PBE predicts that LiMnPO4 (I-4, No. 82) (remark: other calculations of this phase find no net moment) has a net moment m per formula unit of 5.00 μ_B.

HSE06 gives RbGdSe2 (R-3m, No. 166) (remark: other calculations of this phase find no net moment) a net moment m per formula unit of 7.0 μ_B.

r2SCAN predicts that YbCuSi (P63/mmc, No. 194) (remark: the magnetic order is undecided) has a net moment m per formula unit of 0.00 μ_B.

PBE gives NbZr2Mo3N6 (P3m1, No. 156) (remark: doubtful; another spin order may be lower) a net moment m per formula unit of 0.56 μ_B.